DFT results

With DFT (PBEsol), we obtain for half-Heusler HfPtGe (F-43m) (+1% biaxial strain in the (110) plane) a K0 of 156 GPa. Calculations on trigonal Pb2SnI6 (P-3m1) with rVV10 yield a unit-cell parameter a of 4.587 Å, a cell length c of 20.85 Å, a calculated density of 5.659 g/cm3, a ⟨dNN⟩ of 3.265 Å, a minimum first-shell distance around Sn of 3.242 Å and a distance from Sn to its farthest first-shell neighbor of 3.242 Å.